r2SCAN+rVV10 run on Ba3InSb3 (space group Pnma) finished: electric field gradient V_zz at In = -3.37 ×10²¹ V/m², EFG asymmetry parameter η at the In site = 0.72, magnitude of e²qQ/h at the In site = 62.9 MHz, position of the highest-frequency peak in the indium NQR spectrum = 10.0 MHz